Compound & Symmetry & System & Functional & Work function [eV] \\
\hline
praseodymium nickel germanide PrNiGe2 & Cmcm, No. 63 & (001) face, film 4.2 angstroms in thickness & GGA-PBEsol & 3.99 \\
hafnium titanium nitride HfTi2N3 & P63/mmc, No. 194 & (10-10) face & r²SCAN & 3.39 \\
WPt2Ni2 & C2/m & (001) surface, 8.6 Å film & HSEsol & 4.96 \\
BaCu2Al3 intermetallic & Cmcm, No. 63 & (110) face & r2SCAN+rVV10 & 2.85 \\
vanadium iron boride VFeB & P-62m, No. 189 & (0001) face, outermost layer Fe3B2, subsurface V3B & r²SCAN & 4.10 \\
neodymium copper germanide Nd3Cu4Ge4 & Immm, No. 71 & (100) face, outermost layer Nd3Cu4Ge4, subsurface Nd3Cu4Ge4 & r²SCAN & 3.88 \\
palladium germanide Pd5Ge & C2/m, No. 12 & (110) face & r²SCAN & 4.98 \\
(101) ThCr2Si2-type BaRh2As2 surface & - & outermost layer a half-occupied layer of Ba, subsurface Rh & r²SCAN & 2.31 \\
La2PdNiCu intermetallic & P21/m, No. 11 & (010) face, film 14.5 angstroms in thickness & HSEsol & 3.07 \\
V3PdAu2 intermetallic & C2/m, No. 12 & (31-1) face & r²SCAN & 3.91 \\
TaAuAg intermetallic & - & thin (110)-oriented layer, t ≈ 8 Å, outermost Ag atoms replaced with Cd & HSE & 4.49 \\
tantalum niobium germanide TaNb2Ge2 & P4/mbm, No. 127 & (100) face, film 10.2 angstroms in thickness & GGA-PBEsol & 4.33 \\
Zr5CN4 & R-3m & (10-11) surface, ending in Zr over N, C, Zr and Zr & r²SCAN & 3.51 \\
Mo2RhNi & Pmmm & (110) surface, 8.8 Å film & TASK & 4.47 \\
Nb2C & P-3m1 & (10-10) surface, ending in Nb over C & r²SCAN & 3.23 \\
titanium lead oxide Ti6Pb2O & P-3m1, No. 164 & (10-10) face, film 10.3 angstroms in thickness & HSE & 4.05 \\
Ti2Pt & - & (100) film, about 8 Å thick, with Ag for the outermost Pt & GGA-PBEsol & 3.73 \\
calcium platinum arsenide CaPtAs & I41md, No. 109 & (101) face, outermost layer Ca, subsurface Ca, Ca and As & r²SCAN & 3.14 \\
KSrBi intermetallic & P63/mmc, No. 194 & (10-10) face, film 15.3 angstroms in thickness & GGA-PBEsol & 3.62 \\
Ba4Ag3Ga intermetallic & Pmm2, No. 25 & (001) face, outermost layer Ba, subsurface Ag & r²SCAN & 2.18 \\
(100) cubic Laves phase SrPt2 surface & - & outermost layer a half-occupied layer of Pt, subsurface Sr & r²SCAN & 3.24 \\
(01-12) Mn3Nb(PO4)6 surface & R3, No. 146 & outermost layer 2 O (out of 3 O), subsurface O & r²SCAN & 8.07 \\
IrGe4 & Ccce & (001) surface, 8.5 Å film & optB88-vdW & 4.65 \\
HfNi6Si4 & R-3m & (10-14) surface & r²SCAN & 4.76 \\
(110) La4Te3S surface & Pm-3m, No. 221 & - & r2SCAN+rVV10 & 2.93 \\
MgAg8In2 intermetallic & C2/m, No. 12 & (100) face, film 14.3 angstroms in thickness & vdW-DF-C09 & 4.06 \\
Hf4MoPd intermetallic & P4/mmm, No. 123 & (110) face, film 7.0 angstroms in thickness & HSE & 4.21 \\
manganese niobium sulfide MnNbS5 & P21/m, No. 11 & (101) face, outermost layer S, subsurface S, S and S & r2SCAN+rVV10 & 5.02 \\
Sr3CaZn2 & P4/mmm & (110) surface, 5.5 Å film & r2SCAN+SOC & 2.63 \\
Pd7In & - & (100) film, about 8 Å thick, with Cd for the outermost In & HSE & 4.97 \\
La3FeAu & C2/m & (010) surface, 3.8 Å film & HSE & 2.27 \\
Mg2Ga2Al3 intermetallic & C2/m, No. 12 & (100) face, film 14.2 angstroms in thickness & r2SCAN+D3(BJ) & 4.02 \\